Simulation summary

## ScAgBr4 (space group P2/m)
PBE+D3(BJ) results
unit-cell volume: 169.1 Å³
number of formula units Z: 1

## AgAuBi$_{2}$O$_{4}$ (space group C2/m, No. 12)
r²SCAN results
unit-cell volume (16 atoms): 290.0 Å³
volume per atom: 18.12 Å³

## Li$_{2}$InGaTe$_{4}$ (space group I$\bar{4}$, No. 82)
r²SCAN+rVV10 results
unit-cell volume: 497.1 Å³
number of formula units Z: 2

## monazite-type EuPO$_{4}$
optB86b-vdW results
unit-cell volume: 288.5 Å³
number of atoms in the cell: 24

## VAsBr (space group P3m1, No. 156)
PBE+D3(BJ) results
unit-cell volume: 58.50 Å³
number of atoms in the cell: 3
volume per atom: 19.50 Å³

## ordered Mg$_{0.5}$Cd$_{0.5}$GeO$_{2}$ (space group P4mm, No. 99)
rev-vdW-DF2 results
unit-cell volume: 102.8 Å³
number of atoms in the cell: 8

## Au7Cu2In2 (space group Immm)
PBEsol results
unit-cell volume (22 atoms): 382.7 Å³

## ilmenite-type LiNbO$_{3}$
PBE results
unit-cell volume (hexagonal axes, 30 atoms): 348.2 Å³

## ordered Rb$_{0.5}$K$_{0.5}$CdP (space group P$\bar{3}$m1, No. 164)
r²SCAN results
unit-cell volume (6 atoms): 173.5 Å³
volume per atom: 28.92 Å³

## Cs4Cu3Ag (space group Pmm2)
AM05 results
unit-cell volume: 316.6 Å³
number of formula units Z: 1
volume per atom: 39.58 Å³

## TiFe$_{15}$Al$_{4}$ (space group P4/mmm, No. 123)
PBE results
unit-cell volume (Z = 1): 244.0 Å³

## ZnGa$_{2}$Se$_{2}$S$_{2}$ (space group C2, No. 5)
HSE06 results
unit-cell volume (14 atoms): 317.7 Å³

## CsRb$_{2}$CdF$_{5}$ (space group Immm, No. 71)
PET-MAD-S 1.6 (machine-learned potential) results
unit-cell volume: 374.9 Å³
number of formula units Z: 2

## antiperovskite Sr3SnO (space group Pm-3m)
r²SCAN results
unit-cell volume: 136.8 Å³
number of formula units Z: 1

## A15 Mo3Pt (space group Pm-3n)
PBEsol results
unit-cell volume (Z = 2): 121.4 Å³
volume per atom: 15.18 Å³

## ZnHg₃SSeTe₂ (space group Fmm2)
Stillinger-Weber (force field) results
unit-cell volume: 1826 Å³
number of formula units Z: 8
volume per atom: 28.52 Å³

## ordered Hf$_{0.5}$Zr$_{0.5}$Sn$_{2}$S$_{4}$Se$_{2}$ (space group Cm, No. 8)
PBE+D3(BJ) results
unit-cell volume (36 atoms): 835.4 Å³

## Cd$_{5}$Se$_{3}$Te$_{2}$ (space group R3m, No. 160)
bond-order (force field) results
unit-cell volume (hexagonal axes): 899.2 Å³
number of formula units Z: 3
volume per atom: 29.97 Å³

## Mg$_{5}$Ag (space group R32, No. 155)
PBEsol results
unit-cell volume (hexagonal axes): 367.2 Å³
number of formula units Z: 3

## SbNbCl$_{4}$I$_{4}$ (space group Pmmm, No. 47)
rev-vdW-DF2 results
unit-cell volume: 317.8 Å³
number of atoms in the cell: 10

## IrCo$_{2}$Al$_{3}$ (space group P4/mmm, No. 123)
SevenNet-l3i5 (machine-learned potential) results
unit-cell volume (Z = 1): 73.79 Å³

## Hf6O11F2 (space group P-1)
r²SCAN results
unit-cell volume: 440.0 Å³
number of formula units Z: 2
volume per atom: 11.58 Å³

## RhPb$_{2}$ (space group Fm$\bar{3}$m, No. 225)
r²SCAN results
unit-cell volume: 289.4 Å³
number of formula units Z: 4

## Ca$_{7}$Ge$_{3}$N$_{2}$ (space group Cmmm, No. 65)
r²SCAN results
unit-cell volume (24 atoms): 532.8 Å³

## Al2S3 (space group Cc)
r²SCAN results
unit-cell volume (20 atoms): 438.0 Å³

## Lu7Ru2Te2 (space group Imm2)
PBE results
unit-cell volume: 553.1 Å³
number of formula units Z: 2
volume per atom: 25.14 Å³

## In$_{3}$Ga$_{4}$P$_{7}$ (space group R3m, No. 160)
PET-OMat-S (machine-learned potential) results
unit-cell volume (hexagonal axes): 975.8 Å³
number of formula units Z: 3

## chalcopyrite CuGaSe$_{2}$
PET-OMat-S+D3(BJ) (machine-learned potential) results
unit-cell volume: 347.4 Å³
number of atoms in the cell: 16
volume per atom: 21.71 Å³

## Ca$_{2}$ZnO$_{3}$ (space group Immm, No. 71)
r²SCAN+D3(BJ)-ATM results
unit-cell volume: 146.9 Å³
number of formula units Z: 2

## Al$_{3}$NiPt$_{4}$ (space group I4/mmm, No. 139)
r²SCAN results
unit-cell volume (16 atoms): 222.3 Å³

## SrZnS$_{2}$ (space group R$\bar{3}$m, No. 166)
PBE results
unit-cell volume (hexagonal axes): 261.6 Å³
number of formula units Z: 3
volume per atom: 21.80 Å³

## SiGe (space group Imm2)
r²SCAN results
unit-cell volume: 181.0 Å³
number of formula units Z: 4